| crystal | space group | system | theory | result |
|---|---|---|---|---|
| BBa4Mn3O10 | No. 38 | at 300 K | r²SCAN+U | 50% thermal conductivity accumulation frequency 185 cm⁻¹; 90% thermal conductivity accumulation frequency 405 cm⁻¹ |
| C8N8Ni2W | No. 140 | at 300 K | DFT-r2SCAN | 50% thermal conductivity accumulation frequency 45 cm⁻¹ |
| AsIrS | No. 29 | at 300 K | DFT-r2SCAN | 50% thermal conductivity accumulation frequency 81 cm⁻¹; 90% thermal conductivity accumulation frequency 126 cm⁻¹ |
| Gd4S12Si3 | No. 161 | at 600 K | DFT-r2SCAN | 50% thermal conductivity accumulation frequency 38 cm⁻¹; 90% thermal conductivity accumulation frequency 133 cm⁻¹ |
| BaMgO2 | No. 63 | at 600 K | DFT-r2SCAN | 50% thermal conductivity accumulation frequency 77 cm⁻¹; 90% thermal conductivity accumulation frequency 396 cm⁻¹ |
| CuMnS4V | No. 74 | at 600 K | DFT-r2SCAN | 50% thermal conductivity accumulation frequency 45 cm⁻¹; 90% thermal conductivity accumulation frequency 114 cm⁻¹ |
| F2OSeTb2 | No. 176 | at 600 K | DFT-r2SCAN | 50% thermal conductivity accumulation frequency 49 cm⁻¹; 90% thermal conductivity accumulation frequency 142 cm⁻¹ |
| BaO5PtY2 | No. 127 | at 600 K | DFT-r2SCAN | 50% thermal conductivity accumulation frequency 75 cm⁻¹; 90% thermal conductivity accumulation frequency 440 cm⁻¹ |
| S4Y2Zn | No. 62 | at 300 K | DFT-r2SCAN | 50% thermal conductivity accumulation frequency 40 cm⁻¹; 90% thermal conductivity accumulation frequency 104 cm⁻¹ |
| CdCr2Se4 spinel | - | at 300 K | DFT-r2SCAN | 50% thermal conductivity accumulation frequency 38 cm⁻¹; 90% thermal conductivity accumulation frequency 106 cm⁻¹ |
| GaIr2Nb2Sb | No. 122 | at 300 K | DFT-r2SCAN | 50% thermal conductivity accumulation frequency 66 cm⁻¹; 90% thermal conductivity accumulation frequency 144 cm⁻¹ |
| Y2SiCl2 | P-3m1 | at 300 K | r²SCAN+rVV10 | 50% thermal conductivity accumulation frequency 73 cm⁻¹; 90% thermal conductivity accumulation frequency 138 cm⁻¹ |
| BFKO4P | No. 9 | at 600 K | DFT-r2SCAN | 50% thermal conductivity accumulation frequency 246 cm⁻¹; 90% thermal conductivity accumulation frequency 625 cm⁻¹ |
| CaGeO3 perovskite | No. 62 | at 300 K | DFT-r2SCAN | 50% thermal conductivity accumulation frequency 95 cm⁻¹; 90% thermal conductivity accumulation frequency 288 cm⁻¹ |
| AgFeO2 | No. 15 | at 300 K | r²SCAN+U | 50% thermal conductivity accumulation frequency 103 cm⁻¹; 90% thermal conductivity accumulation frequency 249 cm⁻¹ |
| L21 Ru2SiTi | - | at 600 K | DFT-r2SCAN | 50% thermal conductivity accumulation frequency 164 cm⁻¹; 90% thermal conductivity accumulation frequency 271 cm⁻¹ |
| ReTeS | F-43m | at 300 K | DFT-r2SCAN | 50% thermal conductivity accumulation frequency 50 cm⁻¹; 90% thermal conductivity accumulation frequency 96 cm⁻¹ |
| Cl3NY2 | No. 60 | at 300 K | DFT-r2SCAN | 50% thermal conductivity accumulation frequency 79 cm⁻¹; 90% thermal conductivity accumulation frequency 475 cm⁻¹ |
| Au3Pr3Sb4 | No. 220 | at 300 K | r²SCAN+rVV10 | 50% thermal conductivity accumulation frequency 29 cm⁻¹; 90% thermal conductivity accumulation frequency 65 cm⁻¹ |
| AsCa3P | No. 14 | at 600 K | r²SCAN+rVV10 | 50% thermal conductivity accumulation frequency 49 cm⁻¹; 90% thermal conductivity accumulation frequency 175 cm⁻¹ |
| Sm3MnAlS7 | P63 | at 600 K | DFT-r2SCAN | 50% thermal conductivity accumulation frequency 36 cm⁻¹; 90% thermal conductivity accumulation frequency 75 cm⁻¹ |
| AuCrF6 | No. 148 | at 600 K | r²SCAN+U | 50% thermal conductivity accumulation frequency 47 cm⁻¹; 90% thermal conductivity accumulation frequency 91 cm⁻¹ |
| NiO6RhSr2 | No. 87 | at 300 K | r²SCAN+U | 50% thermal conductivity accumulation frequency 88 cm⁻¹; 90% thermal conductivity accumulation frequency 364 cm⁻¹ |
| bowieite (Rh2S3) | - | at 600 K | DFT-r2SCAN | 50% thermal conductivity accumulation frequency 84 cm⁻¹; 90% thermal conductivity accumulation frequency 139 cm⁻¹ |
| CoOSeSr | No. 186 | at 300 K | DFT-r2SCAN | 50% thermal conductivity accumulation frequency 70 cm⁻¹; 90% thermal conductivity accumulation frequency 137 cm⁻¹ |
| Cr3Mg2MnS8 | No. 166 | at 300 K | DFT-r2SCAN | 50% thermal conductivity accumulation frequency 54 cm⁻¹; 90% thermal conductivity accumulation frequency 163 cm⁻¹ |
| PbS | No. 186 | at 300 K | r²SCAN+rVV10 | 50% thermal conductivity accumulation frequency 44 cm⁻¹; 90% thermal conductivity accumulation frequency 147 cm⁻¹ |
| strontianite (SrCO3) | Pnma | at 600 K | DFT-r2SCAN | 50% thermal conductivity accumulation frequency 70 cm⁻¹ |
| MgMn5O8 | No. 119 | at 600 K | r²SCAN+U | 50% thermal conductivity accumulation frequency 77 cm⁻¹; 90% thermal conductivity accumulation frequency 299 cm⁻¹ |
| PbCuAsO4 | P-1 | at 600 K | DFT-r2SCAN | 50% thermal conductivity accumulation frequency 31 cm⁻¹; 90% thermal conductivity accumulation frequency 202 cm⁻¹ |
| groutite (HMnO2) | - | at 600 K | r²SCAN+U | 50% thermal conductivity accumulation frequency 107 cm⁻¹; 90% thermal conductivity accumulation frequency 263 cm⁻¹ |
| Se4SrY2 | No. 63 | at 300 K | r²SCAN+rVV10 | 50% thermal conductivity accumulation frequency 55 cm⁻¹; 90% thermal conductivity accumulation frequency 163 cm⁻¹ |